First-principles data

Formula & Symmetry & Case & Theory & Result \\
\hline
GaAlN2 & P4/nmm & +1.6% biaxial strain parallel to (001) & DFT-r2SCAN & E_strained − E_unstrained 5.945 meV atom⁻¹; half-trace of the in-plane stress tensor (compression negative) 6.467 GPa \\
CdHgZn2S4 & Cm & -0.75% axial strain in the [010] direction & DFT-r2SCAN & E_strained − E_unstrained 0.259 meV atom⁻¹; stress along the uniaxial loading direction (positive for tension) -0.493 GPa \\
Li2CaPbCl6 & R3 & +3% axial strain in the [0001] direction & DFT-PBEsol & E_strained − E_unstrained 1.381 meV atom⁻¹; stress along the uniaxial loading direction (positive for tension) 0.724 GPa \\
InGa2Al3As4Sb2 & Cm & +3% uniaxial strain along [100] & PET-OMAD-S (machine-learned potential) & E_strained − E_unstrained 5.529 meV atom⁻¹; stress along the uniaxial loading direction (positive for tension) 2.320 GPa \\
Ga2AlP2As & I-4m2 & -1.5% biaxial strain parallel to (001) & PET-OMAD-S (machine-learned potential) & E_strained − E_unstrained 3.431 meV atom⁻¹; half-trace of the in-plane stress tensor (compression negative) -1.778 GPa \\
lithium hydride & R3m & -1.5% biaxial strain parallel to (0001) & rev-vdW-DF2 & E_strained − E_unstrained 1.287 meV atom⁻¹; half-trace of the in-plane stress tensor (compression negative) -1.720 GPa \\
GaAl2PAs2 & I-4m2 & -2% axial strain in the [001] direction & GFN1-xTB (tight binding) & E_strained − E_unstrained 1.494 meV atom⁻¹; stress along the uniaxial loading direction (positive for tension) -1.061 GPa \\
Sn3GeS2Se6 & P3m1 & +1.2% uniaxial strain along [1-100] & r²SCAN+D3(BJ)-ATM & E_strained − E_unstrained 1.156 meV atom⁻¹; stress along the uniaxial loading direction (positive for tension) 1.234 GPa \\
magnesium phosphide & C2/m & -2.4% equibiaxial strain in (001), other strain components zero & DFT-r2SCAN & E_strained − E_unstrained 11.85 meV atom⁻¹; half-trace of the in-plane stress tensor (compression negative) -4.158 GPa \\
BeCd2Te3 & P3m1 & +2.4% biaxial strain in the (0001) plane & DFT-PBEsol & E_strained − E_unstrained 7.818 meV atom⁻¹; half-trace of the in-plane stress tensor (compression negative) 1.701 GPa \\
IrSbP & P21/c & +3% biaxial strain parallel to (001) & DFT-PBEsol & E_strained − E_unstrained 36.23 meV atom⁻¹; half-trace of the in-plane stress tensor (compression negative) 9.961 GPa \\
C6H2B2Cl2Se4 & P-1 & -1% biaxial strain parallel to (001) & rVV10 & E_strained − E_unstrained 0.126 meV atom⁻¹; half-trace of the in-plane stress tensor (compression negative) -0.115 GPa \\
AlB3N4 & P-43m & +1.5% axial strain in the [111] direction & DFT-PBEsol & E_strained − E_unstrained 3.099 meV atom⁻¹; stress along the uniaxial loading direction (positive for tension) 9.698 GPa \\
NiAgPd2In2 & P3m1 & -2% biaxial strain parallel to (11-20) & PET-MAD-S 1.6 (machine-learned potential) & E_strained − E_unstrained 8.800 meV atom⁻¹; half-trace of the in-plane stress tensor (compression negative) -4.554 GPa \\
strontium telluride & P63/mmc & -2.4% axial strain in the [11-20] direction & DFT-PBEsol & E_strained − E_unstrained 2.906 meV atom⁻¹; stress along the uniaxial loading direction (positive for tension) -1.056 GPa \\
CV2 & P-3m1 & -1.2% axial strain in the [11-20] direction & GFN1-xTB (tight binding) & E_strained − E_unstrained 0.744 meV atom⁻¹; stress along the uniaxial loading direction (positive for tension) -2.407 GPa \\
B20 CoSi & P213 & -1% uniaxial strain along [111] & OFR2 & E_strained − E_unstrained 1.213 meV atom⁻¹; stress along the uniaxial loading direction (positive for tension) -3.405 GPa \\
CoNiAl3 & Imm2 & +0.5% biaxial strain in the (100) plane & PET-OMat-S (machine-learned potential) & E_strained − E_unstrained 0.500 meV atom⁻¹; half-trace of the in-plane stress tensor (compression negative) 1.154 GPa \\
WO3 & P4/nmm & +6.75% shear strain between [100] and [001] & MACE-MPA-0 (machine-learned potential) & E_strained − E_unstrained 12.49 meV atom⁻¹; shearing stress 4.071 GPa \\
SrCaTe4 & P4/nbm & +0.8% axial strain in the [110] direction & PET-OMat-S (machine-learned potential) & E_strained − E_unstrained 0.542 meV atom⁻¹; stress along the uniaxial loading direction (positive for tension) 0.641 GPa \\
Co5Al4Ge & P4/mmm & -0.5% axial strain in the [001] direction & MACE-MPA-0 (machine-learned potential) & E_strained − E_unstrained 0.185 meV atom⁻¹; stress along the uniaxial loading direction (positive for tension) -1.049 GPa \\
MgHgZn2Te4 & Amm2 & +2% biaxial strain parallel to (010) & DFT-PBEsol & E_strained − E_unstrained 5.793 meV atom⁻¹; half-trace of the in-plane stress tensor (compression negative) 1.552 GPa \\
InAl4P5 & R3m & +1% biaxial strain parallel to (0001) & DFT-PBEsol & E_strained − E_unstrained 2.257 meV atom⁻¹; half-trace of the in-plane stress tensor (compression negative) 1.698 GPa \\
Pb7STe6 & C2/m & +0.5% biaxial strain parallel to (001) & DFT-PBEsol & E_strained − E_unstrained 0.411 meV atom⁻¹; half-trace of the in-plane stress tensor (compression negative) 0.426 GPa \\